DFT results

Task: estimate the r²SCAN result for antiperovskite AuCa3N.
Answer: volume of the unit cell 111.0 Å³ and number of formula units Z 1

Task: estimate the PBE result for rhombohedral ZnMg6S7 (#166).
Answer: unit cell volume (hexagonal axes, Z = 3) 743.6 Å³

Q: What does PET-MAD-S 1.6 (machine-learned potential) give for rhombohedral GaHf2N (#166)?
A: The conventional cell volume (hexagonal axes, 12 atoms) is 185.6 Å³.

Task: estimate the r²SCAN result for cubic Sr3AsBi (#221).
Answer: unit cell volume (5 atoms) 200.4 Å³

Task: estimate the HSE06 result for rhombohedral Ag3LiNa2C6 (#155).
Answer: volume of the conventional unit cell (hexagonal axes, Z = 3) 737.0 Å³ and volume per atom 20.47 Å³

Q: What does PBE give for tetragonal Cu3YBa2O8 (#123)?
A: The volume of the conventional unit cell (Z = 1) is 177.8 Å³.

Task: estimate the r2SCAN+rVV10 result for FeTeMoO6 (P21212) (remark: not the ground state).
Answer: unit-cell volume (18 atoms) 233.3 Å³

Q: What does r²SCAN give for tetragonal CuPt2Er (#123)?
A: The volume of the unit cell is 65.08 Å³ and the number of formula units Z is 1.

Task: estimate the PET-OMat-S (machine-learned potential) result for monoclinic ZnSn5SSe5 (#6).
Answer: unit cell volume 353.7 Å³ and number of atoms in the cell 12

Q: What does r²SCAN give for monoclinic InCoLi2O4 (#12)?
A: The cell volume V (Z = 8) is 604.2 Å³ and the volume per atom is 9.440 Å³.

Task: estimate the PBE result for paratellurite (tellurium(IV) oxide).
Answer: conventional cell volume (Z = 4) 188.9 Å³

Task: estimate the PBEsol result for orthorhombic Ba2HgSbBi (#36).
Answer: cell volume (20 atoms) 744.7 Å³

Q: What does r2SCAN+D3(BJ) give for triclinic C10H10Cl2HgN6O2 (#2)?
A: The conventional cell volume (Z = 1) is 337.3 Å³ and the volume per atom is 10.88 Å³.

Q: What does r²SCAN give for AgOsO3 (Pnma)?
A: The conventional cell volume (Z = 4) is 226.0 Å³.

Task: estimate the PBEsol result for HfCr5Ga2 (P-4m2).
Answer: cell volume V 103.5 Å³ and number of atoms in the cell 8

Q: What does PBEsol give for tetragonal IrTi?
A: The unit-cell volume (2 atoms) is 29.17 Å³ and the volume per atom is 14.59 Å³.

Task: estimate the PBEsol result for Pd2Au3Cu2Si3 (P2/m).
Answer: cell volume V (10 atoms) 151.7 Å³

Task: estimate the rev-vdW-DF2 result for hexagonal MoWN2Br2 (#187).
Answer: volume of the conventional unit cell 89.54 Å³, number of formula units Z 1 and volume per atom 14.92 Å³

Q: What does r²SCAN give for Lu2O3 (Ia-3)?
A: The volume of the conventional unit cell (80 atoms) is 1111 Å³.

Task: estimate the PBEsol result for trigonal SnSi5 (#156).
Answer: conventional cell volume (6 atoms) 132.9 Å³

Task: estimate the PBE result for ZnO (F-43m).
Answer: volume of the conventional unit cell 98.64 Å³ and number of atoms in the cell 8

Task: estimate the PBEsol result for monoclinic Pd8PtCo2 (#12).
Answer: unit-cell volume (Z = 2) 307.0 Å³ and volume per atom 13.96 Å³

Q: What does revPBE give for tetragonal WTiO5 (#107)?
A: The conventional cell volume is 251.9 Å³, the number of atoms in the cell is 14 and the volume per atom is 18.00 Å³.

Q: What does PBEsol give for tetragonal Ca3BN3 (#123)?
A: The volume of the conventional unit cell (Z = 1) is 99.80 Å³.